Calculated properties

Within r2SCAN, ScAgTl2F6 (space group Fm-3m) is found to have a volume of 17 Å3/atom.